According to DFT-HSE06, Ca₂H₂O₂ClBr in P3m1 has a unit-cell volume (Z = 1) of 135.0 Å³.
At the DFT-r2SCAN level, pyrite-type MnTe2 in Pa-3 shows a unit-cell volume of 336.0 Å³ and a number of formula units Z of 4.